[r2SCAN meta-GGA] tetragonal PtNi3U2Si4 in P-4m2, No. 115: magnitude of the U spin magnetic moment with spin-orbit coupling = 2.01 μB, total spin moment (SOC included) = 0.00 μB per formula unit
[r2SCAN+rVV10] rhombohedral MgLa3Ba3Te8 in R-3m, No. 166: CIE 1976 lightness = 55, a* coordinate in CIELAB color space = -2, b* coordinate in CIELAB colour space = -8, chroma C* = 8